Computed values

Within HISS, WAl3 (Pmm2) is found to have a DOS within ~0.4 eV of EF of 0.231 states/eV per atom. Cu1 O3 Pt1 (R3̄, #148) was studied in CHGNet 0.3.0 (machine-learned potential) (remark: without LO-TO splitting), where its highest optical phonon frequency at Γ equals 544 cm^-1. Within r2SCAN meta-GGA, Li4 Pu3 S8 Zr1 (R3̄m, #166) is found to have a Pu local moment of 4.82 Bohr magnetons and a Zr local moment of 0.22 Bohr magnetons. Within r2SCAN meta-GGA, Ca1 Ge1 O6 W1 (P3̄1c, #163) is found to have an E_hull of 92 meV/atom, a crystal binding energy relative to isolated atoms of 5.87 eV atom⁻¹, a volumetric mass density of 5.86 g/cm3 and a heat of formation with spin-orbit effects included of -2.425 eV atom⁻¹. Within MACE-MPA-0 (machine-learned potential), Gd3NiAl3Ge2 (P-62m) (remark: without LO-TO splitting) is found to have a highest optical phonon frequency at Γ of 301 cm^-1. C₁₄H₆CaCuN₂O₈ (P2₁/c, #14) was studied in r2SCAN+rVV10, where its Nv at room temperature equals 8.9e+20 cm^-3, its spacing between the uppermost valence band and the next one of like spin equals 0.00 eV and its depth of the opposite-spin valence-band top below the VBM equals 0.57 eV. The Y 3d5/2 core level of Y2Pt2Sn (C2/c) was studied in HSE06 hybrid DFT, where its binding energy below the Fermi energy equals 155.49 eV. Within r2SCAN meta-GGA, Al6 Gd2 Pt1 Si4 (R3̄m, #166) is found to have a normalized volume derivative of the magnetic moment, (V/M)(dM/dV) of 0.04 and a B of 90.8 GPa.